Q: What does r²SCAN give for Ba2PF (R-3m)?
A: The calculated direct gap Eg^dir is 1.39 eV.

Task: estimate the r²SCAN+rVV10 result for orthorhombic SrGa2Te4 (Cccm, No. 66) (at 300 K).
Answer: size of cubic forces relative to harmonic forces in per cent for classical thermal motion 19, % of heat-carrying phonon scattering from 4ph processes 8 and tunnelling contribution as a percentage of thermal conductivity 4

Task: estimate the Meep, on r²SCAN+U with the gap of HSE06 result for triclinic Li2Mn3(BO3)3 (P1, No. 1).
Answer: wire-grid polarization extinction ratio (PER) at 193 nm 6.2 dB and transmittance of the wire-grid polarizer at 193 nm 66 %

Q: What does HISS give for a (10-10)-oriented surface of hexagonal Y2ScGa6 (P6/mmm, No. 191) (12.7 Å film)?
A: The calculated band gap Eg is 0.0 eV.

Task: estimate the r²SCAN result for monoclinic LiSr2ReN4 (P2_1/m, No. 11).
Answer: elastic tensor component C11 184 GPa, elastic tensor component C12 41.1 GPa, elastic tensor component C13 57.2 GPa, elastic tensor component C22 165 GPa, elastic tensor component C23 36.5 GPa and elastic tensor component C33 134 GPa

Task: estimate the r²SCAN+rVV10 with HSE06 band edges result for Zn on the Si site in stannite Cu2ZnSiTe4 (remark: further charges may be stable).
Answer: ε(-/0) − Ev 0.14 eV, Ec − ε(-/0) 0.90 eV, ε(2-/-) − Ev 0.33 eV and Ec − ε(2-/-) 0.70 eV

Q: What does r²SCAN give for hexagonal YAgSn (P-62m, No. 189)?
A: The average volume per atom is 24 Å^3/atom.

Task: estimate the r²SCAN+U result for orthorhombic AgMnPdO4 (Imma, No. 74).
Answer: ratio of bulk modulus to shear modulus 4.91, speed of sound (longitudinal) 5.38 km/s, transverse speed of sound 2.15 km/s, Debye-averaged speed of sound 2.44 km/s, θD 316 K and minimum phonon thermal conductivity 1.0 W/mK

Task: estimate the r²SCAN+rVV10 result for orthorhombic C7H7BrOS (P2_12_12_1, No. 19).
Answer: electron occupation of the 2p subshell per carbon atom 2.9, VBM-referenced center of mass of the occupied C 2p partial DOS -4.79 eV, electron occupation of the 1s subshell per hydrogen atom 0.7, VBM-referenced center of mass of the occupied H 1s partial DOS -5.74 eV, electron occupation of the 2p subshell per oxygen atom 4.8 and VBM-referenced center of mass of the occupied O 2p partial DOS -2.70 eV

Q: What does HSE06 give for Cu on the Si site in monoclinic CuSi2P3 (Cc, No. 9) (site 4a at 0.01 0.25 0.5) (remark: further charges may be stable)?
A: The ε(-/0) − Ev is 0.05 eV, the Ec − ε(-/0) is 0.93 eV, the ε(2-/-) − Ev is 0.65 eV and the Ec − ε(2-/-) is 0.33 eV.

Task: estimate the PBEsol result for tetragonal MnCu3Al2 (P4/mmm, No. 123) (on the lattice of MnRu3Al2).
Answer: N(E) within ~0.2 eV of EF 0.389 states/eV per atom, spin polarization near the Fermi level -28.02 %, highest spin moment of any atom 3.499 μ_B and M_orb for the most magnetic atomic species 0.004 μ_B

Q: What does r²SCAN+rVV10 give for TlMnScTe3 (Cmcm)?
A: The formation energy per atom is -0.9 eV/atom.